Simulation summary

We ran PBEsol+U on LaLuV2O8 (space group I-4m2) and found that its unit-cell volume (Z = 2) is 334.1 Å³ and its volume per atom is 13.92 Å³.

We ran PBE on RbHInBP2O9 (space group P-1) and found that its unit-cell volume (30 atoms) is 389.6 Å³.

We ran PET-OMat-S (machine-learned potential) on hcp Pb (space group P63/mmc) and found that its unit-cell volume is 64.88 Å³ and its number of atoms in the cell is 2.

When TiCoGe (space group Pnma) is calculated with r²SCAN, the unit-cell volume is 163.0 Å³, the number of atoms in the cell is 12 and the volume per atom is 13.58 Å³.

When Zr2TaNb3N2 (space group Imma) is calculated with PBEsol, the unit-cell volume is 480.0 Å³, the number of formula units Z is 4 and the volume per atom is 15.00 Å³.

When strontium hexafluorogermanate (space group Fm-3m) is calculated with BEEF-vdW, the unit-cell volume (Z = 4) is 626.8 Å³.

We ran PET-MAD-S 1.6 (machine-learned potential) on ReGe2 (space group I4/mmm) and found that its unit-cell volume is 88.93 Å³ and its number of atoms in the cell is 6.

When InAl4P5 (space group Cm) is calculated with r2SCAN+SOC, the unit-cell volume is 429.3 Å³, the number of formula units Z is 2 and the volume per atom is 21.47 Å³.

We ran PBEsol on KAuCl4 (space group C2/c) and found that its unit-cell volume is 656.6 Å³ and its number of formula units Z is 4.

When Rb2Te2 (space group P63/mmc) is calculated with r2SCAN+rVV10, the unit-cell volume is 361.6 Å³, the number of atoms in the cell is 8 and the volume per atom is 45.20 Å³.

We ran HSE06 on lead orthovanadate (space group C2) and found that its unit-cell volume (Z = 2) is 416.0 Å³.

When Cu2AlGaSe4 (space group P-3m1) is calculated with SevenNet-0 (machine-learned potential), the unit-cell volume is 184.8 Å³ and the number of atoms in the cell is 8.

We ran PBEsol on Y6Cu2ZnAg3 (space group I4mm) and found that its unit-cell volume (Z = 2) is 524.0 Å³.

We ran r2SCAN+rVV10 on Ba3Nb8O13 (space group Cmmm) and found that its unit-cell volume is 641.3 Å³, its number of atoms in the cell is 48 and its volume per atom is 13.36 Å³.

We ran r²SCAN on strontium orthovanadate (space group R-3m) and found that its unit-cell volume (hexagonal axes) is 548.2 Å³, its number of formula units Z is 3 and its volume per atom is 14.06 Å³.

We ran PBEsol+D4 on Na2CdSiSe4 (space group I-42m) and found that its unit-cell volume (16 atoms) is 358.5 Å³ and its volume per atom is 22.41 Å³.

When TiAl3-type NbGa3 is calculated with r²SCAN, the unit-cell volume is 125.4 Å³ and the number of formula units Z is 2.

We ran PBEsol on SbGaO3 (space group Cm) and found that its unit-cell volume is 129.1 Å³ and its number of atoms in the cell is 10.

We ran r²SCAN on Zn3AsCl3 (space group Pm) and found that its unit-cell volume (Z = 1) is 177.7 Å³.

We ran vdW-DF-cx on Hf5Sn3 (space group P63/mcm) and found that its unit-cell volume is 341.6 Å³ and its number of atoms in the cell is 16.

We ran r2SCAN+rVV10 on MgCd2S3 (space group Cmc21) and found that its unit-cell volume (Z = 4) is 579.4 Å³.

We ran PET-OMat-S (machine-learned potential) on MnCo6 (space group Cmcm) and found that its unit-cell volume (28 atoms) is 316.1 Å³ and its volume per atom is 11.29 Å³.

When AlInGa2Sb4 (space group Pm) is calculated with PBE, the unit-cell volume (8 atoms) is 253.0 Å³.

When zinc germanium nitride (space group P3m1) is calculated with PET-OMat-S+D3(BJ) (machine-learned potential), the unit-cell volume is 46.66 Å³ and the number of atoms in the cell is 4.

We ran r²SCAN on Gd2PtAl4Si2 (space group I4/mmm) and found that its unit-cell volume (Z = 2) is 343.1 Å³.

We ran PET-OMat-S (machine-learned potential) on SrMoF6 (space group R-3) and found that its unit-cell volume (hexagonal axes) is 519.3 Å³, its number of atoms in the cell is 24 and its volume per atom is 21.64 Å³.

When cassiterite (stannic oxide) is calculated with PET-OMat-S (machine-learned potential), the unit-cell volume is 75.76 Å³ and the number of formula units Z is 2.

When Zn2CoSn (space group P63/mmc) is calculated with PBEsol, the unit-cell volume (8 atoms) is 122.7 Å³.

When BeCN2 (space group I-4m2) is calculated with TPSS, the unit-cell volume is 76.90 Å³ and the number of atoms in the cell is 8.

We ran PET-OMAD-S (machine-learned potential) on Ni6In2N (space group Fm-3m) and found that its unit-cell volume (Z = 4) is 422.6 Å³ and its volume per atom is 11.74 Å³.

When Pb4SnSe5 (space group I4/mmm) is calculated with LAK, the unit-cell volume is 619.6 Å³ and the number of formula units Z is 2.

When ordered Sn0.6Si0.3Ge0.1 (space group R3m) is calculated with PBEsol, the unit-cell volume (hexagonal axes) is 863.1 Å³ and the number of atoms in the cell is 30.